Calculated properties

| formula | symmetry | case | theory | defect's acceptor level, above the valence-band top [eV] | defect's deepest level, from the nearer band edge [eV] |
|---|---|---|---|---|---|
| BeGeAsP | Cc, no. 9 | chromium atom occupying a germanium lattice site (Cr_Ge) | r2SCAN, against HSE06's band edges | 0.93 | 0.45 |